crystal	space group	method	remark	magnetic moment [μB per formula unit]
Pt3Ga5As	I-4m2	PBEsol	-	0.00
CuSiO3	C2/c	r2SCAN+U	-	0.00
Cs2CoClF5	I4mm	LDA+U	another spin order may be lower	5.00
TiCrGe	P-62m	r2SCAN	-	1.7
Cs2AlVTe4	C2	r2SCAN	another spin order may be lower	2.0
Sc3FeRh2	P4/mmm	HSE03	another spin order may be lower	1.32
Sr3Ga2O6	R3c	HSEsol	-	0.00
LiZrPd6	P4/mmm	r2SCAN	-	0.00